r2SCAN gives ErCoSi2 [Cmcm] a ρ(300 K) of 22.0 uOhm cm.
r2SCAN predicts that Zr₂InN [P6₃/mmc, #194] has a ρ(300 K) of 31.5 uOhm cm.
PBEsol gives palladium (biaxially strained by -0.8% in the (110) plane) a ρ(300 K) of 7.7 uOhm cm. As measured, unstrained Pd (fcc, Fm-3m) has a resistivity of 10.8 μΩ cm (273 K).
PBEsol gives Hf₂Nb₂Ga [I4/mmm, #139] a ρ(300 K) of 30.3 uOhm cm.
r2SCAN predicts that WCu₃ [P6₃/mmc, #194] (at the lattice parameters of WIr₃) has a ρ(300 K) of 81.3 uOhm cm.
PBEsol gives BaMgAg₂In [I4̄m2, #119] a ρ(300 K) of 19.0 uOhm cm.